{"compound": "RuPSe", "space_group": "P2_1/c", "method": "BLYP", "volume [Å³ per atom]": 18.1}
{"compound": "NbWSiC3", "space_group": "P3m1", "system": "-0.8% biaxial strain in the (10-10) plane", "method": "PET-OMat-S (machine-learned potential)", "volume [Å³ per atom]": 12.5}
{"compound": "Zr2MoGa2", "space_group": "P4/mbm", "method": "r²SCAN", "volume [Å³ per atom]": 18.1}
{"compound": "ordered Mg0.75Zn0.25O", "space_group": "Cm", "method": "r²SCAN", "volume [Å³ per atom]": 9.4}
{"compound": "NiAl3", "space_group": "Pmmm", "system": "+0.8% biaxial strain in the (001) plane", "method": "SCAN", "volume [Å³ per atom]": 13.7}
{"compound": "NbSr2O4", "space_group": "I4/mmm", "system": "pressurized to 5 GPa", "method": "r2SCAN+D3(BJ)", "volume [Å³ per atom]": 14.0}
{"compound": "InNi4Sc", "space_group": "Cmmm", "method": "HSE", "volume [Å³ per atom]": 14.3}
{"compound": "ZnGe2As3", "space_group": "Cc", "method": "r²SCAN", "volume [Å³ per atom]": 23.5}